DFT results

formula	space group	theory	energy required to liberate one F2 molecule [eV per molecule]	mass of F2 liberated in step 1 per unit mass of starting material [%]
CaBiF7	P2_1, No. 4	r2SCAN meta-GGA	1.47	9.9